{"compound": "TeO2", "space_group": "Ima2, #46", "method": "r2SCAN", "remark": "signs depend on the cell's orientation", "linear electrooptic coefficient r51 (electronic only) [pm/V]": 1.88, "linear electrooptic coefficient r33 (electronic only) [pm/V]": -0.14, "linear electrooptic coefficient r23 (electronic only) [pm/V]": -0.28, "linear electrooptic coefficient r13 (electronic only) [pm/V]": 1.31, "linear electrooptic coefficient r42 (electronic only) [pm/V]": -0.36}
{"compound": "Fr2KU2Si4O14", "space_group": "Cmmm", "method": "HSE06", "calculated smallest direct gap [eV]": 1.20}
{"compound": "TaFeCoSn", "space_group": "F-43m, #216", "method": "r2SCAN", "Ta-projected spin moment magnitude from a calculation with spin-orbit coupling [Bohr magnetons]": 0.18, "Fe-projected spin moment magnitude from a calculation with spin-orbit coupling [Bohr magnetons]": 1.32, "Co-projected spin moment magnitude from a calculation with spin-orbit coupling [Bohr magnetons]": 1.16, "net spin magnetisation including spin-orbit coupling [μB per formula unit]": 2.01}
{"compound": "La8MgAg2", "space_group": "C2/m", "method": "r2SCAN", "electron occupation of the 5d subshell per lanthanum atom": 2.4, "centroid of the occupied La 5d PDOS (EF = 0) [eV]": -1.01, "electron occupation of the 4f subshell per lanthanum atom": 0.1, "centroid of the occupied La 4f PDOS (EF = 0) [eV]": -0.70, "electron occupation of the 4d subshell per silver atom": 9.7, "centroid of the occupied Ag 4d PDOS (EF = 0) [eV]": -4.97}
{"compound": "AgIn(SO4)2", "space_group": "C2/m, #12", "method": "r2SCAN", "formation energy from the elements [eV per atom]": -1.42}
{"compound": "Fm-3m Al(100) on I4/mmm Sr3Ti2O7(001)", "method": "r2SCAN+rVV10", "remark": "this method failed a lab check: work of separation", "W_sep [J m-2]": 1.34}
{"compound": "ZnNi3(P2O7)2", "space_group": "P21/c", "method": "r2SCAN+U", "average volume of zinc atoms by Bader partitioning [Å^3]": 10.4, "average volume of nickel atoms by Bader partitioning [Å^3]": 8.9, "average volume of phosphorus atoms by Bader partitioning [Å^3]": 2.8, "average volume of oxygen atoms by Bader partitioning [Å^3]": 12.9}
{"compound": "Y4ScTe5", "space_group": "I4/mmm", "method": "r2SCAN+rVV10", "average volume of yttrium atoms by Bader partitioning [Å^3]": 17.6, "average volume of scandium atoms by Bader partitioning [Å^3]": 12.7, "average volume of tellurium atoms by Bader partitioning [Å^3]": 39.8}
{"compound": "Mn3Cr(PO4)6", "space_group": "R3", "method": "r2SCAN+U", "B/G": 1.38, "longitudinal wave speed cL [km/s]": 6.76, "speed of sound (transverse waves) [km/s]": 4.10, "average sound velocity [km/s]": 4.53, "Debye temperature (ΘD) [K]": 592, "minimal lattice thermal conductivity (k_min) [W m-1 K-1]": 1.6}
{"compound": "Mg2Cu3In", "space_group": "P63/mmc, #194", "method": "r2SCAN", "imaginary part of the interband dielectric function at 3 eV": 11, "imaginary part of the interband dielectric function at 5 eV": 3.9}
{"compound": "Ba4YbRu3O12", "space_group": "Cm", "method": "r2SCAN", "average volume per atom [Å^3/atom]": 14.4}
{"compound": "skutterudite IrAs3", "system": "Os_Ir defect, 1 out of 8", "method": "r2SCAN", "cell length a [angstrom]": 8.515, "average of the 6 shortest interatomic distances from the doping site [angstrom]": 2.440, "per-atom volume change ΔV/V0 [%]": 0.040}
{"compound": "SrVO2(PO4)", "space_group": "P21/c, #14", "system": "absolute temperature 600 K", "method": "r2SCAN", "median heat-carrier MFP [nm]": 6.8, "median velocity of the phonons responsible for heat conduction [km/s]": 2.6, "median phonon lifetime (heat-carrying modes) [ps]": 2.4}
{"compound": "Ti2CuZn6", "space_group": "Cmmm", "method": "r2SCAN", "formation energy from the elements [eV per atom]": -0.13}
{"compound": "LiOsF6", "space_group": "R-3, #148", "method": "WC", "net magnetization [Bohr magnetons per atom]": 0.38}
{"compound": "MgV4O10", "space_group": "P-1, #2", "method": "r2SCAN+U", "hull distance [meV/atom]": 20, "ρ [g/cm^3]": 3.54}